| compound | space group | method | remark | result |
|---|---|---|---|---|
| Mo2O8V | #164 | PBEsol+SOC | another spin order may be lower | net magnetic moment 1.00 μB/formula unit |
| F3TlZn | #221 | GGA-PBEsol | - | net magnetic moment 0.00 μB per formula unit |
| Mn2GeCl6 | C2/m | MVS | other calculations of this phase find no net moment | magnetic moment 10.00 μB per formula unit |
| Hf24O64PdTi7 | #8 | r²SCAN | - | total spin moment 0.00 μB per formula unit |
| CaLa2VO6 | R-3 | DFT-LDA | - | total spin moment 1.0 μB/formula unit |
| Ba6Pt2Rh | #58 | r²SCAN | - | total spin moment per formula unit 0.00 μB |
| Ni2Se3Tl | #187 | r²SCAN | - | total spin moment 0.00 μB per formula unit |
| Ca2Cl2MnO2 | #139 | r²SCAN+rVV10 | another spin order may be lower | magnetic moment 4.88 μB per formula unit |
| Mn2RhAu2 | I4/mmm | r²SCAN | - | total spin moment per formula unit 0.00 μB |
| Ge3Mn10Si3 | #189 | r²SCAN | - | total spin moment 29.11 μB/formula unit |
| InAlTe3 | Cc | r²SCAN+rVV10 | - | total magnetic moment 0.00 μB/formula unit |
| full-Heusler Co2SnTi | - | DFT-LDA | - | net moment per formula unit 1.65 μB |
| BiNi3O6 | #166 | r²SCAN+U+rVV10 | - | magnetic moment 0.00 μB per formula unit |
| Fe2GeN4Zn | #166 | r²SCAN | - | net moment per formula unit 0.00 μB |
| Sr2SbCl | I41/amd | HSEsol | - | net moment per formula unit 0.00 μB |
| O4Pb2V | #135 | r²SCAN | - | total magnetic moment per formula unit 1.00 μB |